- YSi3N5 in P212121: r²SCAN shifted to the HSE06 gap photon energy at which the direct absorption coefficient reaches 1 μm⁻¹ 5.20 eV, calculated absorption onset relative to the band gap 0.06 eV, photon energy at which the direct absorption coefficient reaches 10 μm⁻¹ 5.52 eV, α at 589 nm (direct transitions only) 0.00 per μm, η_max of an ideal 0.5 μm thick solar cell (direct transitions only) 0.0 %
- amorphous In60Al40 oxide: r²SCAN+rVV10 (remark: a learned potential made the glass; this method failed its lab check; its conductivities tend to be low) harmonic (Allen-Feldman) thermal conductivity at 600 K 0.915 W/mK
- Mg2Cu in Fddd: r2SCAN ε_1 at 633 nm -29, imaginary part of the relative permittivity at 633 nm 12
- Sr2SnO4 (strontium tin oxide) in P42/ncm, holes: r²SCAN + SOC (remark: The holes are so heavy that they may hop rather than move in bands, which the calculation assumes) thermoelectric power (TEP) at 600 K with doping of 1e+18 per cubic centimetre 817 μV/K, thermoelectric power (TEP) at 600 K with doping of 1e+19 per cubic centimetre 618 μV/K, thermoelectric power (TEP) at 600 K with doping of 1e+20 per cubic centimetre 420 μV/K, thermoelectric power (TEP) at 600 K with doping of 1e+21 per cubic centimetre 226 μV/K
- CaRh2Al9 intermetallic in P6/mmm: r2SCAN volume-normalised absorption cross-section of a small spherical particle in water over 400–700 nm 8.6 μm²/μm³, volume-normalised absorption cross-section of a small spherical particle in water over 700–1350 nm 3.6 μm²/μm³
- TiW2NbO8 in Cmmm, (100) surface, 10.1 Å film: r2SCAN WF 4.12 eV
- TaCrMn4 in F-43m: r2SCAN first-neighbor distance r(Mn–Mn) 2.42 Å, minimum chromium–manganese bond distance d_min 2.86 Å, minimum tantalum–manganese bond distance d_min 2.86 Å
- C4H12F4O2Se2Pb2 in P-1, external pressure of 4.5 GPa: HSE06+BSE binding energy of the lowest zero-momentum exciton 1.073 eV, E_X (lowest bright state) 4.064 eV, index of refraction at 589 nm (excitons included) 2.016
- P63cm yttrium indium oxide (10-10) deposited on I-42d copper indium telluride (001): r²SCAN+rVV10 interface separation energy 0.782 J m⁻², closest atomic contact across the interface 2.14 Å, interface dipole Δ -1.85 eV
- K2LiInAs2 (potassium lithium indium arsenide) in Cmce, promethium-on-indium substitution (Pm_In), at the chemical potential limit most favorable to the defect: r²SCAN+rVV10 with HSE06 band edges defect formation energy E^f for a mid-gap Fermi level 0.40 eV
- MgCuAgSiSe4 in I-4: HSE06 formation enthalpy -0.65 eV atom⁻¹
- non-crystalline Hf12.5Al25O62.5, selenium-on-oxygen substitution (Se_O): HSE06 (remark: this method failed its lab check; a learned potential made the glass) σ[ε(+2/+1)] over sites, level referenced to the VBM 0.46 eV, σ[ε(+1/0)] over sites, level referenced to the VBM 0.58 eV, σ[ε(+2/0)] over sites, level referenced to the VBM 0.48 eV
- CuNiMnTe3 (copper nickel manganese telluride) in P21/m: r²SCAN+rVV10 absolute local spin moment on Ni including SOC 0.66 μ_B, absolute local spin moment on Mn including SOC 3.84 μ_B, net spin magnetic moment including spin–orbit interaction 2.80 μB per formula unit
- NaRa3RuO6 (sodium radium ruthenium oxide) in R-3c: r2SCAN electron band mass 19.00 m_0
- ScAl7N8 (scandium aluminum nitride) in Cm: Boltzmann equation in r²SCAN κ_ph anisotropy ratio (max/min, 300 K, r2SCAN-BTE) 1.08, lattice thermal conductivity along the least conductive direction at 300 K (BTE, r2SCAN) 98.08 W/mK, mean relative spectral width of the phonon modes at 300 K from Boltzmann transport theory at the r²SCAN level 0.20 %, mean phonon thermal conductivity at 300 K calculated with the r2SCAN functional 102.57 W/mK
- AlSiSe in R-3m: r²SCAN+rVV10 max. phonon frequency 504 cm-1, average phonon frequency 258 cm-1, Debye temperature from the mean lattice vibrational frequency 494 K, largest gap in the phonon spectrum 53 cm-1, vibrational zero-point energy 47.9 meV/atom, specific heat capacity at constant volume c_V (T = 298 K) 0.479 J/g·K
- C8H24AuIP2 in Cmcm: r²SCAN+rVV10 E above hull 55 meV/atom, crystal binding energy relative to isolated atoms 3.80 eV atom⁻¹, ρ_calc 2.04 g/cm^3, E_form (SOC) -0.190 eV atom⁻¹
- AlW6O15F6 in R-3: r2SCAN net magnetic moment μ 0.00 Bohr magnetons per atom
- PtTeS on ZrSeS: r²SCAN+rVV10 with HSE06 band edges (remark: this method failed a lab check: barrier for holes) ΔE_v (ZrSeS relative to PtTeS) 0.224 eV
- BeZn3TeS3 in Amm2: PET-OMAD-S+D3(BJ) (machine-learned potential) G_VRH 34.87 GPa, isotropic Young's modulus in the Voigt–Reuss–Hill (VRH) scheme 90.71 GPa, Hill-averaged Poisson ratio 0.300, polycrystalline longitudinal sound velocity 5.140 km/s, transverse wave speed c_T in a polycrystalline solid 2.745 km/s, Debye temperature from elastic constants 340.7 K
- InTlF6 in P3: PBEsol E − E(R-3 ordering) -0.966 meV/atom
- Ga3B2P3Sb2 in R3m, +1% equibiaxial strain in (0001), other strain components zero: PET-OMAD-S (machine-learned potential) elastic strain energy 2.126 meV/atom, direction-averaged in-plane stress σ_ip (positive for tension) 1.760 GPa
- ScGaAlN3 (scandium gallium aluminum nitride) in I4mm: r2SCAN formation enthalpy -1.21 eV atom⁻¹
- VCo6Ge6 (vanadium cobalt germanide) in P6/mmm: PBEsol net magnetic moment μ 0.09 Bohr magnetons per atom